DFT results

formula	symmetry	theory	result
Mg2HgZn2Te5	R3m	PET-OMat-S (machine-learned potential)	volume of the conventional unit cell (hexagonal axes) 989.5 Å³; number of atoms in the cell 30
P2S	Imm2	DFT-r2SCAN	conventional cell volume 595.9 Å³; number of atoms in the cell 24
Ru5Pt7 intermetallic	Cm	DFT-r2SCAN	unit cell volume (24 atoms) 348.7 Å³; volume per atom 14.53 Å³
vanadium molybdenum hydride VMoH	Cm	SevenNet-0 (machine-learned potential)	unit cell volume 62.41 Å³; number of formula units Z 2
barium calcium fluoride BaCaF4	R-3m	DFT-PBEsol	conventional cell volume (hexagonal axes, 18 atoms) 296.3 Å³
niobium phosphide NbP2	C2/m	SG4	unit cell volume 185.5 Å³; number of atoms in the cell 12
yttrium cobalt iridium germanide YCoIrGe2	I-4m2	r²SCAN-L	volume of the conventional unit cell (Z = 2) 168.1 Å³
ZrZn2In	P4/mmm	DFT-PBEsol	cell volume V (4 atoms) 70.79 Å³